DFT results

crystal, symmetry, system, method, result
TaUSrO6, P-31c, -, r2SCAN+U, formation energy relative to the convex hull 48 meV/atom; crystallographic density Dx 7.15 g/cm3
Cu7FeSn4Se4S8, P1, -, r²SCAN, crystallographic density Dx 5.02 g/cm3; decomposition energy ΔEd (compound minus competing phases) 65 meV/atom; cohesive energy Ec 3.65 eV atom⁻¹
ZnCuCsF6, P312, -, r²SCAN, calculated direct gap Eg^dir 1.91 eV
C17H20O, Cc, -, r2SCAN + spin-orbit coupling, Eg (r2SCAN+SOC) 3.61 eV
α-UH2O4, -, +1% biaxial strain in the (100) plane, DSH, calculated bandgap 6.04 eV
Mg3Sr2H10, C2/m, -, r²SCAN, nearest-neighbour Mg–H distance 1.88 Å; nearest-neighbour Sr–H distance 2.46 Å
TiSn2S3Se3, P3m1, at 2 GPa, GW (G₀W₀@HSE06), calculated bandgap 1.13 eV
AgKCO3, Ibca, at 300 K, r²SCAN, lattice thermal conductivity along [010] 1.5 W/(m K); κL along c 1.5 W/(m K)